Simulation summary

At the r2SCAN+rVV10 level, PaOBr [C2/m] shows a m_e* of 3.60 m0.